At the r2SCAN level, RhGe2 (Cmce) shows a unit cell volume (24 atoms) of 390.5 Å³. At the PBE level, CaGeMoO6 (P312) shows a unit-cell volume (Z = 1) of 114.8 Å³. According to PBEsol, Zr2TiRh (P4/mmm) has a volume of the conventional unit cell (4 atoms) of 72.90 Å³ and a volume per atom of 18.23 Å³. At the r2SCAN+rVV10 level, KCuMnSe2 (Cccm) shows a volume of the unit cell of 444.8 Å³ and a number of formula units Z of 4. According to r2SCAN, Na7AuSi4O12 (P1) has a volume of the unit cell (Z = 1) of 315.8 Å³. According to PET-OMat-S+D3(BJ) (machine-learned potential), BiSbSe2Te (R3m) has a volume of the conventional unit cell (hexagonal axes) of 435.0 Å³ and a number of atoms in the cell of 15. According to revTPSS, monazite-type SrSeO4 has a unit cell volume of 356.2 Å³ and a number of formula units Z of 4. According to r2SCAN+rVV10, PbGeO3 (R-3) has a unit-cell volume (hexagonal axes, Z = 6) of 450.3 Å³.